MACE-MPA-0 (machine-learned potential) run on MgCdZn2Te4 (Amm2, orthorhombic) finished: unit cell volume = 523.0 Å³, number of formula units Z = 2, volume per atom = 32.69 Å³
r2SCAN run on Ag3Zn4Al4 (P-1, triclinic) finished: unit cell volume (Z = 1) = 173.1 Å³
PBEsol run on PbBi5 (P-62m, hexagonal) finished: unit-cell volume = 180.5 Å³, number of formula units Z = 1
MACE-MPA-0+D3(BJ) (machine-learned potential) run on GaAlO3 (R32, rhombohedral) finished: cell volume (hexagonal axes) = 275.2 Å³, number of atoms in the cell = 30
PBE run on Zr2BiAs3S12 (Pm, monoclinic) finished: conventional cell volume (18 atoms) = 568.3 Å³, volume per atom = 31.57 Å³
r2SCAN+D4 run on La4FeSb2Se10 (Pbcm, orthorhombic) finished: cell volume = 1724 Å³, number of atoms in the cell = 68, volume per atom = 25.35 Å³
r2SCAN run on AlNbCN (P-6m2, hexagonal) finished: volume of the conventional unit cell = 79.63 Å³, number of atoms in the cell = 8
Stillinger-Weber (force field) run on ZnCd2HgTe4 (P-42m, tetragonal) finished: volume of the unit cell = 259.6 Å³, number of formula units Z = 1, volume per atom = 32.45 Å³
HSE06 run on BaPdO3 (P63cm, hexagonal) finished: cell volume = 451.5 Å³, number of formula units Z = 6
HSE06+D3 run on SbBr3 (P63/mmc, hexagonal) finished: conventional cell volume (8 atoms) = 287.1 Å³
LDA run on YScSi2O7 (C2) finished: unit cell volume (22 atoms) = 260.3 Å³
SevenNet-0 (machine-learned potential) run on MoRh2Pt (Cmmm, orthorhombic) finished: cell volume V = 118.9 Å³, number of formula units Z = 2
TM run on InBi (P-6m2) (remark: doubtful: it relaxed to a cell whose proportions differ from the given one's by over 8%) finished: unit cell volume = 55.70 Å³, number of atoms in the cell = 2, volume per atom = 27.85 Å³
Stillinger-Weber (force field) run on 24R-ZnS (R3m, rhombohedral) finished: cell volume (hexagonal axes) = 948.0 Å³, number of formula units Z = 24, volume per atom = 19.75 Å³
r2SCAN run on AgAsSe (Pnma, orthorhombic) finished: cell volume (12 atoms) = 307.0 Å³
MACE-MPA-0 (machine-learned potential) run on NiAl (P213, cubic) finished: unit-cell volume (Z = 4) = 98.18 Å³, volume per atom = 12.27 Å³